{"compound": "cobalt osmium fluoride CoOs₂F₁₂", "space_group": "P1̄", "method": "r²SCAN+U+rVV10", "electron mass within layers [m_e]": 16, "electron density of states mass [m_e]": 18, "effective density of conduction states at 300 K [per cm³]": 1.8e+21, "distance to the next conduction band of its spin [eV]": 0.01, "hole mass [m_e]": 17, "hole mass within layers [m_e]": 12}